Simulation summary

r2SCAN+U predicts that NaUO2Br2 (Amm2) has a net magnetization of 0.00 μB/atom.

rev-vdW-DF2 predicts that ordered AgTe0.5S1.5 (Cc) has a net magnetization of 0.00 μB/atom.

DFT-r2SCAN predicts that Ti6Co5Ir (Immm) (+1% uniaxial strain along [010]) has a net magnetization of 0.45 μB/atom.

DFT-r2SCAN gives Hf5N2 (C2/c) a net magnetization of 0.00 μB/atom.